DFT results

Calculations on Na₃AmF₈ (I4/mmm, No. 139) with r²SCAN yield a principal component of the electric field gradient at the fluorine site of 8.90 ×10²¹ V/m² and an EFG asymmetry (F) of 0.02.
Calculations on Ca₃Ni₂Al₇ (R-3m, No. 166) with r²SCAN yield a principal component of the electric field gradient at the nickel site of 0.73 ×10²¹ V/m², an EFG asymmetry (Ni) of 0.00, an abs(CQ) for Ni of 2.87 MHz and a highest ν_NQR(Ni) of 1.43 MHz.
Calculations on Sn₃W(PO₄)₆ (R3, No. 146) with r²SCAN yield a principal component of the electric field gradient at the tungsten site of -2.04 ×10²¹ V/m² and an EFG asymmetry (W) of 0.00.
Calculations on Fe₂CoGaC (C2/m, No. 12) with r²SCAN yield a principal component of the electric field gradient at the gallium site of 2.12 ×10²¹ V/m², an EFG asymmetry (Ga) of 0.29, an abs(CQ) for Ga of 8.76 MHz, a highest ν_NQR(Ga) of 4.45 MHz, a principal component of the electric field gradient at the carbon site of -0.30 ×10²¹ V/m² and an EFG asymmetry (C) of 0.43.
With r2SCAN+rVV10, we obtain for Ba₂Cd₂As₂O (P6₃/mmc, No. 194) a principal component of the electric field gradient at the oxygen site of 9.37 ×10²¹ V/m², an EFG asymmetry (O) of 0.00, an abs(CQ) for O of 5.80 MHz and a highest ν_NQR(O) of 1.74 MHz.
Calculations on Ca₄NBr₅ (C2/m, No. 12) with r2SCAN+rVV10 yield a principal component of the electric field gradient at the nitrogen site of -1.13 ×10²¹ V/m², an EFG asymmetry (N) of 0.77, an abs(CQ) for N of 0.558 MHz and a highest ν_NQR(N) of 0.525 MHz.
With r²SCAN, we obtain for HfZr₂Sb₃ (Cmcm, No. 63) a principal component of the electric field gradient at the hafnium site of -3.84 ×10²¹ V/m², an EFG asymmetry (Hf) of 0.04, an abs(CQ) for Hf of 313 MHz, a highest ν_NQR(Hf) of 67.0 MHz, a principal component of the electric field gradient at the zirconium site of 2.53 ×10²¹ V/m² and an EFG asymmetry (Zr) of 0.78.
Calculations on Pd5Ag2Au2 (P-1) with r²SCAN yield a principal component of the electric field gradient at the silver site of 0.75 ×10²¹ V/m².
With r²SCAN, we obtain for YScRhPt (P4mm, No. 99) a principal component of the electric field gradient at the yttrium site of -3.38 ×10²¹ V/m², an EFG asymmetry (Y) of 0.00, a principal component of the electric field gradient at the scandium site of 0.33 ×10²¹ V/m², an EFG asymmetry (Sc) of 0.00, an abs(CQ) for Sc of 1.78 MHz and a highest ν_NQR(Sc) of 0.381 MHz.
With r²SCAN, we obtain for RhGe₁₃Si₁₇P (Pm, No. 6) a principal component of the electric field gradient at the rhodium site of 11.5 ×10²¹ V/m², an EFG asymmetry (Rh) of 0.49, a principal component of the electric field gradient at the phosphorus site of -3.85 ×10²¹ V/m² and an EFG asymmetry (P) of 0.57.
Calculations on Ca₃Ni₂Ge₃ (Cmcm, No. 63) with r²SCAN yield a principal component of the electric field gradient at the nickel site of 1.90 ×10²¹ V/m², an EFG asymmetry (Ni) of 0.35, an abs(CQ) for Ni of 7.46 MHz and a highest ν_NQR(Ni) of 3.80 MHz.
With r2SCAN+rVV10, we obtain for Sb₂SiTe₄ (R-3m, No. 166) a principal component of the electric field gradient at the silicon site of 0.23 ×10²¹ V/m² and an EFG asymmetry (Si) of 0.00.
Calculations on VRh2Pt6 (C2/m) with r²SCAN yield a principal component of the electric field gradient at the vanadium site of -0.25 ×10²¹ V/m², an EFG asymmetry (V) of 0.77, an abs(CQ) for V of 0.315 MHz, a highest ν_NQR(V) of 0.063 MHz, a principal component of the electric field gradient at the rhodium site of -1.67 ×10²¹ V/m² and an EFG asymmetry (Rh) of 0.67.
With r²SCAN, we obtain for Hf₄AlC₂N (P6₃/mmc, No. 194) a principal component of the electric field gradient at the nitrogen site of -0.66 ×10²¹ V/m², an EFG asymmetry (N) of 0.00, an abs(CQ) for N of 0.328 MHz and a highest ν_NQR(N) of 0.246 MHz.
With r2SCAN+rVV10, we obtain for Hg₄SeS₃ (Pmn2₁, No. 31) a principal component of the electric field gradient at the selenium site of 0.76 ×10²¹ V/m² and an EFG asymmetry (Se) of 0.13.
Calculations on Sc11Ag4In9 (Cmmm) with r²SCAN yield a principal component of the electric field gradient at the silver site of -1.49 ×10²¹ V/m² and an EFG asymmetry (Ag) of 0.93.